Q: What does r2SCAN meta-GGA give for Cs2AuSbCl6 in P4/mmm?
A: The volume of the conventional unit cell is 314.9 Å³ and the number of atoms in the cell is 10.

Q: What does DFT (PBEsol) give for KAu2In3 in P6/mmm?
A: The volume of the conventional unit cell (Z = 1) is 149.6 Å³.

Q: What does r²SCAN+rVV10 give for NaLi3Zn2I8 in R-3m, no. 166?
A: The volume of the conventional unit cell (hexagonal axes) is 1321 Å³ and the number of formula units Z is 3.

Q: What does r²SCAN+U give for CsLiUCl6 in P312, no. 149?
A: The volume of the conventional unit cell (9 atoms) is 313.0 Å³ and the volume per atom is 34.78 Å³.

Q: What does r2SCAN meta-GGA give for arsenopyrite-type FeAsTe?
A: The volume of the conventional unit cell is 215.0 Å³ and the number of formula units Z is 4.

Q: What does PBE+D3(BJ) give for BiSbTe3 in R3m, no. 160?
A: The volume of the conventional unit cell (hexagonal axes) is 488.0 Å³, the number of formula units Z is 3 and the volume per atom is 32.53 Å³.

Q: What does WC give for Cu6Ge2S in P-62m, no. 189 (remark: doubtful: it relaxed to a cell whose proportions differ from the given one's by over 8%)?
A: The volume of the conventional unit cell is 117.7 Å³, the number of formula units Z is 1 and the volume per atom is 13.08 Å³.

Task: estimate the optB88-vdW result for Sr2NbTiO6 in P4/mmm, no. 123.
Answer: volume of the conventional unit cell 127.8 Å³, number of atoms in the cell 10 and volume per atom 12.78 Å³

Q: What does PET-OMat-S (machine-learned potential) give for ordered Al0.5Ga0.5Sb in P3m1, no. 156?
A: The volume of the conventional unit cell is 120.6 Å³ and the number of atoms in the cell is 4.

Task: estimate the r²SCAN+rVV10 result for SiAs2 in Cm, no. 8.
Answer: volume of the conventional unit cell (48 atoms) 1086 Å³

Q: What does rev-vdW-DF2 give for BaPdInSi2 in I4mm, no. 107?
A: The volume of the conventional unit cell is 224.2 Å³, the number of formula units Z is 2 and the volume per atom is 22.42 Å³.

Task: estimate the MACE-MPA-0 (machine-learned potential) result for anatase HfO2.
Answer: volume of the conventional unit cell (Z = 4) 171.0 Å³